Calculations on amorphous Si55Al45 oxynitride with 31% N with r2SCAN+rVV10 (remark: a learned potential made the glass) yield a high-frequency dielectric constant ε∞ of 3.09 and a static dielectric constant ε0 of 7.64.

Calculations on Zn0.46In0.26Si0.15Ga0.13O1.345 glass with r2SCAN+rVV10 (remark: a learned potential made the glass) yield a high-frequency dielectric constant ε∞ of 3.74 and a static dielectric constant ε0 of 12.7.

Calculations on In0.39Sn0.39Ga0.22O1.695 glass with r2SCAN+rVV10 (remark: a learned potential made the glass) yield a high-frequency dielectric constant ε∞ of 4.24 and a static dielectric constant ε0 of 15.8.

With r2SCAN+rVV10, we obtain for Hf0.54Si0.24Ti0.11Zr0.11O2 glass (remark: a learned potential made the glass) a high-frequency dielectric constant ε∞ of 4.00 and a static dielectric constant ε0 of 15.8.

Calculations on amorphous In36Al26Ga24Sn14 oxide with r2SCAN+rVV10 (remark: a learned potential made the glass) yield a high-frequency dielectric constant ε∞ of 3.79 and a static dielectric constant ε0 of 12.9.

Calculations on Si0.54Al0.33Ca0.13O1.705 glass with r2SCAN+rVV10 (remark: a learned potential made the glass; the cells have voids) yield a high-frequency dielectric constant ε∞ of 2.37 and a static dielectric constant ε0 of 6.19.

Calculations on amorphous Si95Ba5 oxynitride with 19% N with r2SCAN+rVV10 (remark: a learned potential made the glass) yield a high-frequency dielectric constant ε∞ of 2.49 and a static dielectric constant ε0 of 5.29.

Calculations on Zn0.42Ge0.29W0.2Ga0.09O1.735 glass with r2SCAN+rVV10 (remark: a learned potential made the glass) yield a high-frequency dielectric constant ε∞ of 3.55 and a static dielectric constant ε0 of 10.8.

With r2SCAN+rVV10, we obtain for Ta0.57Bi0.43O2.07 glass (remark: a learned potential made the glass) a high-frequency dielectric constant ε∞ of 4.79 and a static dielectric constant ε0 of 29.2.

Calculations on La0.88Si0.12O1.56 glass with r2SCAN+rVV10 (remark: a learned potential made the glass) yield a high-frequency dielectric constant ε∞ of 4.11 and a static dielectric constant ε0 of 24.8.

With r2SCAN+rVV10, we obtain for Ge0.42Ti0.27Nb0.19Hf0.12O2.095 glass (remark: a learned potential made the glass) a high-frequency dielectric constant ε∞ of 3.89 and a static dielectric constant ε0 of 13.6.